Simulation summary

[r2SCAN meta-GGA] RaAm(PO4)2 (C2/c): net magnetic moment = 5.00 μB per formula unit
[DFT (PBEsol)] Pt3Co4Ge4 (platinum cobalt germanide) (P3m1) (remark: another spin order may be lower): net magnetic moment = 1.53 μB per formula unit
[r2SCAN meta-GGA] Zr4NbAu3 intermetallic (P4/mmm): net magnetic moment = 0.00 μB per formula unit
[r2SCAN meta-GGA] Li3CuGa2Al2Ge8N16 (P1): net magnetic moment = 0.00 μB per formula unit
[r2SCAN+rVV10] Na3SeF (Pm-3m): net magnetic moment = 0.00 μB per formula unit
[HSEsol] Tl3InCl6 (thallium indium chloride) (R-3): net magnetic moment = 0.00 μB per formula unit
[DFT (PBEsol)] Mn4Pd5 intermetallic (I4/mmm) (remark: not the ground state): net magnetic moment = 17.31 μB per formula unit
[mBEEF] MnSn2 (I4/mcm) (remark: other calculations of this phase find no net moment): net magnetic moment = 3.21 μB per formula unit